DFT results

compound & space group & functional & result \\
\hline
La$_{6}$Zn$_{5}$Ga intermetallic & Cmmm & r2SCAN & interband ε$_{2}$ at 3 eV 8.3; interband ε$_{2}$ at 5 eV 6.3 \\
Rb4LaNp3O12 & Im-3m & HSE06 & theoretical bandgap energy 2.89 eV \\
lithium bismuth scandium sulfide Li$_{4}$BiSc$_{3}$S$_{8}$ & R$\bar{3}$m & HSE06 & theoretical E$_{g}$^SOC 2.31 eV \\
film of tetragonal AgInTe$_{2}$(001) on tetragonal CdZnTe$_{2}$(001) [zincblende (100)], fit 4 & - & r2SCAN+rVV10 & shortest interatomic distance across the interface 2.65 angstrom \\